Computed values

crystal	space group	method	result
AuGaO2	I-4m2	DFT-r2SCAN	unit cell volume 117.3 Å³; number of atoms in the cell 8
TiF3	Pm-3m	DFT-PBEsol	unit cell volume (4 atoms) 59.54 Å³
Na3BiPu2Te6	C2/m	r²SCAN+rVV10	volume of the conventional unit cell (24 atoms) 779.5 Å³; volume per atom 32.48 Å³
hcp Al	-	EAM (force field)	unit cell volume (2 atoms) 33.53 Å³
In2Ga3AlN6	P3m1	DFT-PBE	conventional cell volume 155.5 Å³; number of atoms in the cell 12
Ga2Hf3C4P	R3m	DFT-PBEsol	conventional cell volume (hexagonal axes, 30 atoms) 380.7 Å³
filled β-Mn-type Mo3Ni2N	-	DFT-r2SCAN	volume of the unit cell (24 atoms) 288.7 Å³
Zr2Ru	I4/mmm	DFT-PBEsol	cell volume (Z = 2) 110.7 Å³
Rb2KVI6	R-3	r²SCAN+U+rVV10	unit cell volume (hexagonal axes, 30 atoms) 1268 Å³
In2GaAs2Sb	P-3m1	MACE-MPA-0 (machine-learned potential)	unit cell volume (Z = 1) 142.2 Å³
CsCl-type IrAl	-	rev-vdW-DF2	volume of the conventional unit cell 27.16 Å³; number of formula units Z 1; volume per atom 13.58 Å³
CrRu8	I4/mmm	DFT-PBEsol	unit cell volume (Z = 2) 237.3 Å³; volume per atom 13.18 Å³
MgC2	P42/mnm	PET-OMat-S (machine-learned potential)	volume of the unit cell 77.66 Å³; number of formula units Z 2
α-Sn	Fd-3m	PET-OMat-S (machine-learned potential)	volume of the unit cell (8 atoms) 294.6 Å³
Hf5B2	I4/mmm	DFT-r2SCAN	cell volume (14 atoms) 253.4 Å³
SrCaSc4O8	F-43m	rigid-ion Morse (force field)	conventional cell volume 781.7 Å³; number of formula units Z 4
HfNbN2	P-6m2	PET-MAD-S 1.6 (machine-learned potential)	cell volume 44.22 Å³; number of formula units Z 1
CsPdTlP2	Cmcm	r²SCAN+rVV10	unit-cell volume (Z = 4) 546.8 Å³; volume per atom 27.34 Å³
CaRhP	P42/mmc	SevenNet-l3i5 (machine-learned potential)	volume of the unit cell (6 atoms) 141.9 Å³; volume per atom 23.65 Å³
Ti3Ta2NbCu3Ru3	Cmm2	DFT-r2SCAN	conventional cell volume (Z = 2) 355.1 Å³; volume per atom 14.79 Å³
Tl2Hg3Se4	C2/c	MS2	volume of the unit cell 1003 Å³; number of formula units Z 4; volume per atom 27.86 Å³
Si7Ge4Sn3	Cm	GFN1-xTB (tight binding)	unit cell volume 685.6 Å³; number of formula units Z 2
Au2HgGeS2Se2	C2	DFT (LDA)	unit cell volume (Z = 2) 360.4 Å³
CsAu3Pb4	Cmcm	DFT-r2SCAN	volume of the unit cell 984.6 Å³; number of formula units Z 4